When Fe on Sc's site in SrSc2O4 (Pnma) (site 4c at 0.07 0.25 0.39) is calculated with r2SCAN with HSE06 band edges (remark: further charges may be stable), the unpaired electron count at charge +2 is 3, the unpaired electron count at charge +1 is 4, the unpaired electron count at charge 0 is 5 and the unpaired electron count at charge -1 is 4.
We ran r2SCAN on Ga2CrNpO8 (Cmmm) and found that its m*_DOS (electrons) is 13 m0, its N_c at 300 K is 1.1e+21 cm^-3, its energy offset of the next same-spin conduction band is 0.76 eV, its m_h is 7.8 m0, its valence band DOS mass is 9.3 m0 and its VB effective density of states at 300 K is 7.1e+20 cm^-3.
When ScNiAl4 (Cmcm) is calculated with r2SCAN, the average atomic basin volume of scandium from Bader analysis is 12.0 Å³, the average atomic basin volume of nickel from Bader analysis is 28.0 Å³ and the average atomic basin volume of aluminum from Bader analysis is 14.0 Å³.
We ran PBEsol on Mn4Ni5 (I4/m) and found that its formation energy from the elements is 0.1 eV per atom.
We ran r2SCAN on Co2Pt3Ni2 (I4mm) and found that its magnetic moment is 0.9 μB per atom.
When CuGa5S8 (C2) is calculated with r2SCAN, the index of refraction (polarization at polar angle 7° from z, azimuth 180° from x) is 2.471, the n (E ∥ b) is 2.485 and the index of refraction (polarization at polar angle 83° from z, azimuth 0° from x) is 2.486.
We ran r2SCAN on SrAg3Sn (Cm) and found that its width of the hyperbolic region is 0.00 eV and its avg. Im ε_inter for λ from 800 to 2500 nm is 25.
When Mg4Ce2PtCu (Amm2) ([100], [010] shear strain component = +1.12%) is calculated with PBEsol, the electronic density of states near the Fermi level (within about 0.2 eV) is 2.602 states/eV per atom, the spin polarisation of the electronic states near the Fermi level is 70.88 %, the largest atomic spin magnetic moment is 0.741 μB, the energy relative to the unstrained structure is 0.473 meV per atom and the shear stress τ is 0.627 GPa.
When LaFeO2(O2) (P-1) is calculated with r2SCAN+U, the average atomic basin volume of lanthanum from Bader analysis is 18.2 Å³, the average atomic basin volume of iron from Bader analysis is 9.2 Å³ and the average atomic basin volume of oxygen from Bader analysis is 12.6 Å³.
When KH2CoPO5 (Pmn21) is calculated with r2SCAN, the largest atomic spin magnetic moment is 2.656 μB.
We ran r2SCAN on HfRu2Sn (Fm-3m) (in the unit cell of TiRu2Sn) and found that its calculated bandgap energy is 0.0 eV.
When MgMn2F6 (P4_2/mnm) is calculated with r2SCAN+U, the energy above the ground-state hull is 6 meV per atom and the ρ is 3.70 g/cc.
When TiRuAl2 (F-43m) (under biaxial strain of +1.5% in the (111) plane) is calculated with r2SCAN, the calculated bandgap energy is 0.4 eV.
When the (001) surface plane of kingstonite (Rh3S4) (slab: large) is calculated with BEEF-vdW, on RPBE's structures, the E_ads(H) from BEEF-vdW is 0.04 eV.
We ran r2SCAN on L10 iron palladium and found that its avg. Im ε_inter for λ from 800 to 2500 nm is 19.
When CaGeF (R-3m) is calculated with r2SCAN, the shortest Ca–F distance is 2.33 Å and the distance between nearest germanium atoms is 2.50 Å.